First-principles data

GFN1-xTB (tight binding) run on AlB5N6 in P-62m, at 1.5 GPa finished: calculated E_gap = 2.33 eV
HSE06 hybrid DFT run on RuMgSe2 in #164 finished: calculated E_gap = 1.43 eV
r2SCAN meta-GGA run on Th2RhN2 in #139 finished: calculated E_gap = 0.00 eV
r2SCAN meta-GGA run on CdMg2 in #225 finished: calculated E_gap = 0.00 eV